We ran r²SCAN on TlBa4Bi3O12 (C2/m) and found that its T_vis of a 10 nm film is 80 %, its width of the hyperbolic region is 0.00 eV and its average imaginary part of the interband relative permittivity (800–2500 nm) is 5.0.

We ran r²SCAN on Sr3CaPd (C2/m) and found that its T_vis of a 10 nm film is 59 %, its width of the hyperbolic region is 0.00 eV and its average imaginary part of the interband relative permittivity (800–2500 nm) is 30.

When Cs2PaTe3O12 (R-3m) is calculated with r²SCAN, the T_vis of a 10 nm film is 94 %, the width of the hyperbolic region is 0.88 eV and the average imaginary part of the interband relative permittivity (800–2500 nm) is 0.01.

When Y3NS2 (P-3m1) is calculated with r²SCAN, the T_vis of a 10 nm film is 85 %, the width of the hyperbolic region is 0.00 eV and the average imaginary part of the interband relative permittivity (800–2500 nm) is 18.

We ran r²SCAN on Ru3Ga2Al (Cmmm) and found that its T_vis of a 10 nm film is 56 %, its width of the hyperbolic region is 0.00 eV and its average imaginary part of the interband relative permittivity (800–2500 nm) is 9.5.

When Y3Se2S (P-3m1) is calculated with r²SCAN, the T_vis of a 10 nm film is 76 %, the width of the hyperbolic region is 0.00 eV and the average imaginary part of the interband relative permittivity (800–2500 nm) is 9.0.

When Sr2LaSe3 (C2/m) is calculated with r2SCAN+rVV10, the T_vis of a 10 nm film is 90 %, the width of the hyperbolic region is 0.00 eV and the average imaginary part of the interband relative permittivity (800–2500 nm) is 0.76.

When Ca2YSe3 (P-3m1) is calculated with r2SCAN+rVV10, the T_vis of a 10 nm film is 93 %, the width of the hyperbolic region is 0.55 eV and the average imaginary part of the interband relative permittivity (800–2500 nm) is 5.2.

We ran r²SCAN on Ca2SnN (Cmcm) and found that its T_vis of a 10 nm film is 41 %, its width of the hyperbolic region is 2.07 eV and its average imaginary part of the interband relative permittivity (800–2500 nm) is 4.0.

When ordered Sr0.5Ca0.5Ag5 (Pmmm) is calculated with r²SCAN, the T_vis of a 10 nm film is 51 %, the width of the hyperbolic region is 0.00 eV and the average imaginary part of the interband relative permittivity (800–2500 nm) is 18.